| compound | system | method | remark | result |
|---|---|---|---|---|
| LaO glass (atomic ratio La:O = 40:60) | N_i | HSE06 hybrid DFT | this method failed its lab check; a learned potential made the glass | CTL standard deviation across sites, (+1/-3), relative to E_VBM 0.13 eV |
| HfO glass (atomic ratio Hf:O = 33.3:66.7) | C_Hf | HSE06 hybrid DFT | this method failed its lab check; a learned potential made the glass | CTL standard deviation across sites, (0/-1), relative to E_VBM 0.34 eV; CTL standard deviation across sites, (-1/-2), relative to E_VBM 0.48 eV; CTL standard deviation across sites, (0/-2), relative to E_VBM 0.20 eV |
| SrTiO glass (atomic ratio Sr:Ti:O = 20:20:60) | C_i | HSE06 hybrid DFT | this method failed its lab check; a learned potential made the glass | CTL standard deviation across sites, (+2/-2), relative to E_VBM 0.20 eV |
| NbO glass (atomic ratio Nb:O = 28.6:71.4) | Ni_i | HSE06 hybrid DFT | this method failed its lab check; a learned potential made the glass | CTL standard deviation across sites, (+3/+2), relative to E_VBM 0.21 eV; CTL standard deviation across sites, (+2/+1), relative to E_VBM 0.29 eV |